Computed values

## Te12 V7 (C2/m, No. 12)
r²SCAN+rVV10 results
relative change in magnetic moment per unit volumetric strain, (dM/M)/(dV/V): 0.83
bulk modulus B: 40.1 GPa

## Ga3 N1 O3 (R-3m, No. 166)
r²SCAN results
average net Bader charge per Ga atom: 1.89 e
average net Bader charge per O atom: -1.35 e
average net Bader charge per N atom: -1.62 e

## maricite NaFePO4
r²SCAN+U results
largest sphere-integrated spin magnetisation: 3.48 μB
energy change from the most favourable altermagnetic order to the most favourable competing order: -2.2 meV per magnetic atom

## Ga2 Ni3 Rh3 (Pmmm, No. 47)
r²SCAN results
unscreened plasma frequency: 2.06 eV
√⟨v_F²⟩: 1.69 ×10⁵ m/s
ρλ: 23.8 ×10⁻¹⁶ Ω m²
ħω_p,min: 1.51 eV
maximum plasma frequency: 2.38 eV
ρ_0λ along the best axis: 19.0 ×10⁻¹⁶ Ω m²

## Cs1 F6 Sr1 V1 (Imma, No. 74)
r²SCAN+U results
electron effective mass for density of states calculations: 31 m_e
effective density of states in the conduction band at room temperature: 4.2e+21 cm^-3
energy separation to the next conduction band of the same spin: 1.21 eV
density of states effective mass of holes: 25 m_e
effective valence band density of states (300 K): 3.1e+21 cm^-3
spacing between the uppermost valence band and the next one of like spin: 0.02 eV

## Ti6Pd5Al (Immm)
r²SCAN results
average net Bader charge per Ti atom: 1.16 e
average net Bader charge per Pd atom: -1.46 e
average net Bader charge per Al atom: 0.31 e

## Cr1 S6 Y3 (Pnnm, No. 58), evaluated at temperature T = 300 K
r²SCAN results
κ_L along a: 1.6 W/m·K
b-axis lattice thermal conductivity: 2.1 W/m·K
phonon thermal conductivity parallel to c: 5.4 W/m·K

## H1 Mg1 P1 Ra1 (P3m1, No. 156), biaxially strained by -0.5% in the (0001) plane
HSEsol results
frequency of the lowest Γ-point optical mode (negative values denote imaginary frequencies): 126.7 cm-1